Formula  Symmetry  Case  Functional  Remark  Result
Ca2GeO4 (dicalcium germanate)  P2_1/c  -  r²SCAN  -  isochoric specific heat capacity (298 K) 0.627 J g⁻¹ K⁻¹
TaFeAs  F-43m  -  r²SCAN  -  incompressibility 213 GPa
Ta2Cu3Tl3S8  C2  Eu_{Cu}, site 4c at 0.13 0.25 0.68, in the growth that favours it most  r²SCAN+rVV10 with HSE06 band edges  -  charge-state +1 formation energy (EF at the VB maximum) 0.54 eV; charge-state 0 formation energy (EF at the VB maximum) 2.85 eV; charge-state -1 formation energy (EF at the VB maximum) 5.63 eV
RhCoMg4La2  Amm2  -  r²SCAN  -  Curie point 193 K; magnetic transition temperature (MFA) 290 K; ΘCW 290 K; magnon energy bandwidth 160 meV
Ga2Ca3Si3O12  Ia-3d  -  r²SCAN+rVV10  -  crystal density 4.17 g/cm3; energy above the convex hull of competing phases -34 meV atom⁻¹; cohesive energy Ec 6.13 eV/atom
C15H18N2O2S  P-1  V_{O}, site 2i at 0.37 0.4 0.71  HSE  -  trap level Et − Ev (+/0) 0.29 eV; trap depth Ec − Et (+/0) 3.66 eV
NdCsS2  P6_3/mmc  at 3 GPa  LDA+U  -  largest atomic spin magnetic moment 2.954 μB
PtN2  Pa-3  Pt vacancy  r²SCAN with HSE06 band edges  further charges may be stable  number of unpaired electrons (q = +2) 0.00; number of unpaired electrons (q = +1) 1; number of unpaired electrons (q = -1) 3; number of unpaired electrons (q = -2) 2; number of unpaired electrons (q = -3) 1; number of unpaired electrons (q = -4) 0.00
C26H31N3O6  P1  -  r²SCAN+rVV10  -  formation energy per atom -0.23 eV/atom
Pd8Mg  I4/mmm  double counting: following, bands: pbesol, kelvin: 600  PBEsol+DMFT at 600 K  -  relative DMFT spectral weight of the magnetic ions at the poorer gap edge (taken as 0 for no gap or a gap set by a wide band) 0.00 %
Rb2Li2GeO4  P-1  -  r²SCAN  -  elastic constant C24 -3.0 GPa; elastic constant C25 -0.8 GPa; elastic constant C26 -0.9 GPa; elastic constant C34 1.7 GPa; elastic constant C35 5.4 GPa; elastic constant C36 0.5 GPa
Mn2TaB4  Immm  -  MS-B86bl  -  mean density of states in a window of roughly ±0.2 eV centred on EF 0.291 states/eV per atom; spin polarization ratio near the Fermi energy -29.57 %; largest atomic spin magnetic moment 2.153 μB